Computed values

SrTl₂LiBr₅ (Cmc2₁, #36) by r²SCAN+rVV10 -> average Bader volume of Li 3.9 Å³, average Bader volume of Tl 31.3 Å³, average Bader volume of Sr 19.3 Å³, average Bader volume of Br 39.5 Å³
SnSr₄P (P4/mmm, #123) by r2SCAN -> average Bader volume of Sr 24.5 Å³, average Bader volume of Sn 72.5 Å³, average Bader volume of P 52.0 Å³
parakeldyshite (ZrNa₂Si₂O₇) by r2SCAN -> average Bader volume of Na 8.7 Å³, average Bader volume of Zr 10.0 Å³, average Bader volume of Si 2.8 Å³, average Bader volume of O 16.5 Å³
RuTl₂Cl₂F₄ (P-1, #2) by r2SCAN -> average Bader volume of Tl 30.5 Å³, average Bader volume of Ru 11.1 Å³, average Bader volume of Cl 30.4 Å³, average Bader volume of F 15.6 Å³
In₂Tl₃LiI₆ (C2/m, #12) by r²SCAN+rVV10 -> average Bader volume of Li 4.6 Å³, average Bader volume of Tl 33.8 Å³, average Bader volume of In 31.4 Å³, average Bader volume of I 49.2 Å³
Mg2ZrRh4Ga (P4/mmm) by r2SCAN -> average Bader volume of Mg 5.0 Å³, average Bader volume of Zr 12.6 Å³, average Bader volume of Rh 21.1 Å³, average Bader volume of Ga 12.8 Å³
Mn2Au4Zn3 (C2/m) by r2SCAN -> average Bader volume of Mn 11.5 Å³, average Bader volume of Au 20.6 Å³, average Bader volume of Zn 12.5 Å³
AlTi₂C MAX phase by r2SCAN -> average Bader volume of Ti 10.0 Å³, average Bader volume of Al 22.5 Å³, average Bader volume of C 12.9 Å³